Within r2SCAN, FeCo3 [Pm-3m] is found to have a unit cell volume (4 atoms) of 44.22 Å³.

Within vdW-DF-C09, Ba1 Pb3 Pt1 [I4mm, no. 107] is found to have a unit cell volume (Z = 2) of 296.7 Å³ and a volume per atom of 29.67 Å³.

Within r2SCAN, Ge3 La2 P1 Rh4 [P$\bar{4}$m2, no. 115] is found to have a unit cell volume (Z = 1) of 182.8 Å³ and a volume per atom of 18.28 Å³.

Within r2SCAN+U, Mn5OF11 [P1] is found to have a unit cell volume (Z = 1) of 227.6 Å³.

Al1 F6 Na3 [I4/mmm, no. 139] was studied in HSE06, where its unit cell volume equals 290.5 Å³ and its number of formula units Z equals 2.

Within r2SCAN, NaCl-type SnSe is found to have a unit cell volume (Z = 4) of 217.7 Å³ and a volume per atom of 27.21 Å³.

Within optPBE-vdW, In [Fm-3m] is found to have a unit cell volume of 112.7 Å³, a number of atoms in the cell of 4 and a volume per atom of 28.18 Å³.

Within r2SCAN, Ir1 Rh8 [I4/mmm, no. 139] is found to have a unit cell volume (18 atoms) of 247.8 Å³ and a volume per atom of 13.77 Å³.

YInV2O8 [I-4m2] was studied in r2SCAN, where its unit cell volume (Z = 2) equals 306.5 Å³ and its volume per atom equals 12.77 Å³.

Within PET-OMAD-S (machine-learned potential), WC-type NbN [P$\bar{6}$m2, no. 187] is found to have a unit cell volume (Z = 1) of 21.34 Å³.

Within PBEsol, Sn2ClF5 [I4mm] is found to have a unit cell volume (16 atoms) of 354.8 Å³.

Within r2SCAN, Mg12 Pt7 Sr2 [P$\bar{6}$, no. 174] is found to have a unit cell volume of 420.0 Å³ and a number of atoms in the cell of 21.